Computed values

AgAl<sub>3</sub>NiPt [No. 99] | MACE-MPA-0 (machine-learned potential) (remark: doubtful: it relaxed to a cell whose proportions differ from the given one's by over 8%) | conventional cell volume 86.12 Å³ | number of formula units Z 1
MnCdTe2 [P-3m1] | PBE | conventional cell volume 106.4 Å³ | number of formula units Z 1
In3GaAlN5 [R3m] | PET-OMat-S (machine-learned potential) | conventional cell volume (hexagonal axes) 422.9 Å³ | number of atoms in the cell 30
Fr<sub>2</sub>H<sub>3</sub>Rb [No. 139] | PET-MAD-S 1.6 (machine-learned potential) | conventional cell volume 380.3 Å³ | number of formula units Z 2
WPtCuZn [F-43m] | r2SCAN | conventional cell volume (16 atoms) 227.7 Å³
Cu<sub>9</sub>Si<sub>2</sub>Zn<sub>2</sub> [No. 217] | r2SCAN | conventional cell volume 624.0 Å³ | number of atoms in the cell 52
Ag<sub>2</sub>LaSi<sub>2</sub> [No. 123] | HSE06 | conventional cell volume (Z = 1) 99.39 Å³
Li2SiP2 [I-42d] | r2SCAN+rVV10 | conventional cell volume 346.4 Å³ | number of atoms in the cell 20
Mg<sub>4</sub>PbRh<sub>4</sub>Si<sub>3</sub> [No. 107] | r2SCAN+SOC | conventional cell volume (24 atoms) 415.1 Å³
TiNb5Ni9 [Cm] | HSE12 | conventional cell volume 394.2 Å³ | number of formula units Z 2
La<sub>2</sub>N<sub>2</sub>Ni<sub>2</sub>SiSn [No. 99] | r2SCAN | conventional cell volume (8 atoms) 133.4 Å³
HgPb4S5 [R-3m] | MACE-MPA-0 (machine-learned potential) | conventional cell volume (hexagonal axes) 777.3 Å³ | number of atoms in the cell 30